Crystal & Symmetry & Case & Functional & Result \\
\hline
CaSc2O4 & Fd-3m & holes & HSE06 with spin–orbit coupling & S (900 K, doping 1e+18 cm⁻³) 857 μV/K; S (900 K, doping 1e+19 cm⁻³) 659 μV/K; S (900 K, doping 1e+20 cm⁻³) 460 μV/K; S (900 K, doping 1e+21 cm⁻³) 262 μV/K \\
silver indium aluminum telluride AgIn$_4$AlTe$_8$ & P-42m, tetragonal & - & r²SCAN+rVV10 shifted to the HSE06 gap & computed blueshift of the absorption onset from the bandgap 0.08 eV; E$_{onset}$ (direct absorption, α = 10/μm) 2.35 eV; absorption coefficient at 589 nm from direct transitions 8.6 per μm; limiting efficiency of a 0.5-micrometre-thick solar cell based on the direct absorption spectrum 30.2 % \\
sodium manganese zirconium sulfide NaMnZrS$_3$ & Cmcm, orthorhombic & - & DFT (r2SCAN) & magnitude of the Mn quadrupole coupling constant 31.5 MHz; highest NQR transition frequency for Mn 9.32 MHz; EFG V$_{zz}$ (Zr) -2.58 ×10²¹ V/m²; asymmetry parameter of the electric field gradient at Zr 0.20; magnitude of the Zr quadrupole coupling constant 11.0 MHz; highest NQR transition frequency for Zr 3.27 MHz \\
titanium gallium carbide Ti$_3$GaC & P2/m, monoclinic & - & DFT (r2SCAN) & distance between the nearest titanium and carbon atoms 2.06 Å; distance between the nearest titanium and gallium atoms 2.79 Å \\